* Sr3PdGa10O20 (C2/m), neutral Pd vacancy, Pd-rich: r2SCAN meta-GGA net magnetic moment change Δμ 0.0 μ_B
* O8V3Zn (Iba2), neutral missing O atom (Va_O), Wyckoff position 8c at (0.22, 0.42, 0.35), O-rich limit: r²SCAN+U net magnetic moment change Δμ 2 μ_B